Task: estimate the r2SCAN+SOC result for negative charge carriers (e⁻) in monoclinic SiTe (No. 8) (remark: The undoped crystal's own electrons and holes change the coefficient by 10 μV/K or more up to 10¹⁸ per cm³ at 600 K and up to 10¹⁹ at 900 K, and the second set's often at heavier doping and lower temperature too. Those values hang on the gap, and on giving electrons and holes the same relaxation time. r2SCAN usually makes a gap too narrow. HSE06 gives these bands a gap of 0.92 eV).
Answer: highest power factor over relaxation time (300 K) 16 ×10¹⁰ W/(m K² s), highest power factor over relaxation time (600 K) 41 ×10¹⁰ W/(m K² s) and highest power factor over relaxation time (900 K) 67 ×10¹⁰ W/(m K² s)

Task: estimate the HSE06+SOC result for valence-band holes in K2NiF4-type Rb₂MgF₄ (remark: The holes are so heavy that they may hop rather than move in bands, which the calculation assumes).
Answer: highest power factor over relaxation time (300 K) 17 ×10¹⁰ W/(m K² s), highest power factor over relaxation time (600 K) 21 ×10¹⁰ W/(m K² s) and highest power factor over relaxation time (900 K) 25 ×10¹⁰ W/(m K² s)

Task: estimate the r2SCAN+SOC result for holes in HgGeS (Pmmn) (remark: The undoped crystal's own electrons and holes change the coefficient by 10 μV/K or more up to 10²⁰ per cm³ at 300 K, up to 10²⁰ at 600 K and up to 10²⁰ at 900 K, and the second set's often at heavier doping and lower temperature too. Those values, of which some even have their sign reversed, hang on the overlap, and on giving electrons and holes the same relaxation time. r2SCAN can close a real gap. HSE06 gives these bands no gap).
Answer: highest power factor over relaxation time (300 K) 4.0 ×10¹⁰ W/(m K² s), highest power factor over relaxation time (600 K) 12 ×10¹⁰ W/(m K² s) and highest power factor over relaxation time (900 K) 18 ×10¹⁰ W/(m K² s)

Q: What does r2SCAN+SOC give for valence-band holes in monoclinic Sr₂CaIn₂As₄ (No. 12) (remark: The undoped crystal's own electrons and holes change the coefficient by 10 μV/K or more up to 10¹⁸ per cm³ at 600 K and up to 10¹⁹ at 900 K, and the second set's often at heavier doping and lower temperature too. Those values, of which some even have their sign reversed, hang on the gap, and on giving electrons and holes the same relaxation time. r2SCAN usually makes a gap too narrow. HSE06 gives these bands a gap of 0.73 eV)?
A: The highest power factor over relaxation time (300 K) is 7.0 ×10¹⁰ W/(m K² s), the highest power factor over relaxation time (600 K) is 20 ×10¹⁰ W/(m K² s) and the highest power factor over relaxation time (900 K) is 35 ×10¹⁰ W/(m K² s).

Q: What does r2SCAN+SOC give for valence-band holes in tetragonal AgCd₂InSe₄ (No. 121) (remark: The undoped crystal's own electrons and holes change the coefficient by 10 μV/K or more up to 10¹⁹ per cm³ at 900 K, and the second set's often at heavier doping and lower temperature too. Those values hang on the gap, and on giving electrons and holes the same relaxation time. r2SCAN usually makes a gap too narrow. HSE06 gives these bands a gap of 1.13 eV)?
A: The highest power factor over relaxation time (with a coefficient of at least 100 microvolt per K, 300 K) is 7.2 ×10¹⁰ W/(m K² s).

Q: What does r2SCAN+SOC give for negative charge carriers (e⁻) in orthorhombic K₂AgP (No. 63)?
A: The highest power factor over relaxation time (300 K) is 4.0 ×10¹⁰ W/(m K² s), the highest power factor over relaxation time (600 K) is 13 ×10¹⁰ W/(m K² s) and the highest power factor over relaxation time (900 K) is 28 ×10¹⁰ W/(m K² s).

Q: What does r2SCAN+SOC give for negative charge carriers (e⁻) in half-Heusler ErAuSn (remark: The undoped crystal's own electrons and holes change the coefficient by 10 μV/K or more up to 10²⁰ per cm³ at 300 K, up to 10²⁰ at 600 K and up to 10²⁰ at 900 K, and the second set's often at heavier doping and lower temperature too. Those values hang on the overlap, and on giving electrons and holes the same relaxation time. r2SCAN can close a real gap. In the DFT code and without spin-orbit coupling, HSE06 gives these bands a gap of 0.20 eV)?
A: The highest power factor over relaxation time (with a coefficient of at least 100 microvolt per K, 600 K) is 32 ×10¹⁰ W/(m K² s).

Q: What does r2SCAN+SOC give for negative charge carriers (e⁻) in pyrochlore Lu₂Sn₂O₇?
A: The highest power factor over relaxation time (300 K) is 2.4 ×10¹⁰ W/(m K² s), the highest power factor over relaxation time (600 K) is 6.5 ×10¹⁰ W/(m K² s) and the highest power factor over relaxation time (900 K) is 12 ×10¹⁰ W/(m K² s).

Task: estimate the HSE06+SOC result for negative charge carriers (e⁻) in tetragonal Sr₃AlO₄F (No. 140).
Answer: highest power factor over relaxation time (300 K) 2.6 ×10¹⁰ W/(m K² s), highest power factor over relaxation time (600 K) 7.2 ×10¹⁰ W/(m K² s) and highest power factor over relaxation time (900 K) 13 ×10¹⁰ W/(m K² s)

Task: estimate the HSE06+SOC result for holes in AlTaS4 (P2/m).
Answer: highest power factor over relaxation time (with a coefficient of at least 100 microvolt per K, 300 K) 9.7 ×10¹⁰ W/(m K² s)

Q: What does r2SCAN+SOC give for valence-band holes in monoclinic Be₂Sn₂As₃P (No. 5) (remark: The undoped crystal's own electrons and holes change the coefficient by 10 μV/K or more up to 10¹⁸ per cm³ at 900 K, and the second set's often at heavier doping and lower temperature too. Those values hang on the gap, and on giving electrons and holes the same relaxation time. r2SCAN usually makes a gap too narrow. HSE06 gives these bands a gap of 1.26 eV)?
A: The highest power factor over relaxation time (300 K) is 7.3 ×10¹⁰ W/(m K² s), the highest power factor over relaxation time (600 K) is 27 ×10¹⁰ W/(m K² s) and the highest power factor over relaxation time (900 K) is 55 ×10¹⁰ W/(m K² s).

Task: estimate the r2SCAN+SOC result for valence-band holes in orthorhombic BaSr₂O₃ (No. 71).
Answer: highest power factor over relaxation time (300 K) 52 ×10¹⁰ W/(m K² s), highest power factor over relaxation time (600 K) 74 ×10¹⁰ W/(m K² s) and highest power factor over relaxation time (900 K) 84 ×10¹⁰ W/(m K² s)

Task: estimate the HSE06+SOC result for valence-band holes in cubic BaSrAuSb (No. 216).
Answer: highest power factor over relaxation time (with a coefficient of at least 100 microvolt per K, 300 K) 21 ×10¹⁰ W/(m K² s)

Q: What does HSE06+SOC give for valence-band holes in orthorhombic Sc₃VO₇ (No. 20)?
A: The highest power factor over relaxation time (with a coefficient of at least 100 microvolt per K, 300 K) is 10 ×10¹⁰ W/(m K² s).

Q: What does r2SCAN+SOC give for negative charge carriers (e⁻) in hexagonal K₆MgO₄ (No. 186)?
A: The highest power factor over relaxation time (300 K) is 3.0 ×10¹⁰ W/(m K² s), the highest power factor over relaxation time (600 K) is 7.7 ×10¹⁰ W/(m K² s) and the highest power factor over relaxation time (900 K) is 12 ×10¹⁰ W/(m K² s).

Q: What does r2SCAN+SOC give for electrons in Ca4BiSbO (I4mm) (remark: The undoped crystal's own electrons and holes change the coefficient by 10 μV/K or more up to 10¹⁸ per cm³ at 900 K, and the second set's often at heavier doping and lower temperature too. Those values hang on the gap, and on giving electrons and holes the same relaxation time. r2SCAN usually makes a gap too narrow. HSE06 gives these bands a gap of 1.09 eV)?
A: The highest power factor over relaxation time (300 K) is 3.5 ×10¹⁰ W/(m K² s), the highest power factor over relaxation time (600 K) is 13 ×10¹⁰ W/(m K² s) and the highest power factor over relaxation time (900 K) is 27 ×10¹⁰ W/(m K² s).